Within r²SCAN, Ca3AuZn in C2/m is found to have a 5d orbital population per Au atom (occupied states) of 9.9, an Au 5d-band center vs. E_F (occupied states) of -4.84 eV, a 3d orbital population per Zn atom (occupied states) of 10 and a Zn 3d-band center vs. E_F (occupied states) of -7.46 eV.

Within r²SCAN, the Hf-Pt-Zn compound HfPtZn2 in Cmcm is found to have a Fermi-level density of states g(E_F) in the presence of SOC of 0.50 per eV per atom and an atomisation energy per atom including spin-orbit effects of 4.11 eV per atom.

Zr3Co2CuAl3 in P-62m was studied in r²SCAN, where its modulus of elasticity in shear equals 86.6 GPa, its Young modulus equals 215 GPa, its transverse contraction ratio equals 0.24, its ρ_calc equals 6.16 g/cc, its bulk modulus equals 137 GPa and its A^U equals 0.48.

strontium orthotellurate in P2_1/c was studied in r²SCAN+U, scaled to measurement, where its r2SCAN+U-derived photon energy of Mn(II) emission equals 2.32 eV.

Within PET-OMAD-S (machine-learned potential), magnesium zinc silicide (MgZnSi) in F-43m is found to have a Voigt–Reuss–Hill shear modulus of 25.62 GPa, a Hill-averaged Young's modulus of 68.87 GPa, an elastic stiffness constant C11 of 99.41 GPa, an elastic stiffness constant C12 of 60.72 GPa, an elastic stiffness constant C44 of 30.92 GPa and a Poisson's ratio (Voigt–Reuss–Hill average) of 0.344.

the Y-Cu-Bi compound Y2Cu5Bi in Pmm2 was studied in r²SCAN, where its ρ_calc equals 7.77 g/cc, its ΔE vs. competing phases equals 39 meV/atom, its atomization energy per atom equals 4.14 eV per atom and its N(E_F) equals 0.38 per eV per atom.

NbMoC in Fdd2 was studied in r²SCAN+rVV10, where its ρ_calc equals 8.51 g/cc, its ΔE vs. competing phases equals 85 meV/atom, its atomization energy per atom equals 7.21 eV per atom and its N(E_F) equals 0.45 per eV per atom.

Cr2Rh3 in I4/mmm was studied in WC, where its electronic density of states near the Fermi level (within about 0.2 eV) equals 0.957 states/eV per atom.